DFT results

PBEsol predicts that AlAs (aluminum arsenide) has a volume of the unit cell (Z = 4) of 183.4 Å³.
r2SCAN predicts that HfTaNb2O8 in C2/m has a volume of the unit cell (24 atoms) of 288.3 Å³.
PET-OMAD-S (machine-learned potential) gives cubic Ti₆ZnAl in Pm3̄ a volume of the unit cell of 125.9 Å³ and a number of atoms in the cell of 8.
r²SCAN+rVV10 gives C10H10LiNO3 in C2 a volume of the unit cell (Z = 4) of 906.0 Å³.
PET-OMat-S (machine-learned potential) predicts that orthorhombic Ti₃MoN₂ in Imm2 has a volume of the unit cell (12 atoms) of 150.0 Å³ and a volume per atom of 12.50 Å³.
r²SCAN+rVV10 predicts that monoclinic Li₄BeI₆ in Cc has a volume of the unit cell of 1394 Å³ and a number of formula units Z of 4.
r2SCAN predicts that cubic Nb₂WMo in Fm3̄m has a volume of the unit cell (16 atoms) of 267.8 Å³.
WC gives AuBSe2 in I-42d a volume of the unit cell (Z = 4) of 302.8 Å³.